At the r2SCAN+U level, PuTcF7 (plutonium technetium fluoride) [P21, no. 4] shows an electrons per atom (filled shells, F 2p) of 5.5 and a band centre from the valence band top (filled shells, F 2p) of -5.56 eV.